Calculated properties

TiSnCl₆ (R3̄) by r2SCAN+rVV10 → magnetic moment 0.00 Bohr magnetons per atom
blythite (Mn₅Si₃O₁₂) by SCAN → magnetic moment 0.65 Bohr magnetons per atom
AgSbTe2 (R-3m) by r2SCAN+rVV10 → magnetic moment 0.00 Bohr magnetons per atom
MnTa₂F₁₂ (P1̄) by r2SCAN+U+rVV10 → magnetic moment 0.33 Bohr magnetons per atom
Pb₂CuPuO₈ (C2/m) by r2SCAN meta-GGA → magnetic moment 0.00 Bohr magnetons per atom
Li₂Co(CO₃)₂·4H₂O (C2/c) by r2SCAN+U+rVV10 → magnetic moment 0.00 Bohr magnetons per atom
LiNpAsO (P4/nmm) by r2SCAN meta-GGA → magnetic moment 0.75 Bohr magnetons per atom
TlCdCrBr6 (P312) by r2SCAN meta-GGA → magnetic moment 0.33 Bohr magnetons per atom
MnNi₁₄Cu (P4/mmm) by r2SCAN meta-GGA → magnetic moment 0.83 Bohr magnetons per atom
Ta2AlC MAX phase (P63/mmc) by r2SCAN meta-GGA → magnetic moment 0.00 Bohr magnetons per atom
Fe₁₅Ge₈O₃₆ (P1̄) by r2SCAN+U → magnetic moment 0.00 Bohr magnetons per atom
KFeF₄ (Cmcm) by r2SCAN+U → magnetic moment 0.00 Bohr magnetons per atom
Cu4Zn3Ga (Im-3m) by r2SCAN meta-GGA → magnetic moment 0.00 Bohr magnetons per atom
NiAsO4 (I41md) by r2SCAN+U → magnetic moment 0.17 Bohr magnetons per atom
Tc₈NiPd (Amm2) by r2SCAN meta-GGA → magnetic moment 0.00 Bohr magnetons per atom
La₂Rh₄GaAs₃ (P4̄m2) by r2SCAN meta-GGA → magnetic moment 0.00 Bohr magnetons per atom
GdCo₄B₄ (P4₂/nmc) by r2SCAN meta-GGA → magnetic moment 1.07 Bohr magnetons per atom
HgGe22P6H6 (R-3) by r2SCAN meta-GGA → magnetic moment 0.00 Bohr magnetons per atom
PdTe₄ (C2/m) by r2SCAN+rVV10 → magnetic moment 0.00 Bohr magnetons per atom
Ni4N (Pm-3m), -1.6% biaxial strain in the (001) plane by optB86b-vdW+SOC → magnetic moment 0.24 Bohr magnetons per atom
Ba₂TiTaO₆ (Fm3̄m) by DFT (PBEsol) → magnetic moment 0.00 Bohr magnetons per atom
Fr2MnI5 (I4mm) by r2SCAN+U+rVV10 → magnetic moment 0.50 Bohr magnetons per atom
KTl₂ReCl₈ (P2/m) by r2SCAN+rVV10 → magnetic moment 0.17 Bohr magnetons per atom
CoIrGa₂ (P4/mmm) by r2SCAN meta-GGA → magnetic moment 0.16 Bohr magnetons per atom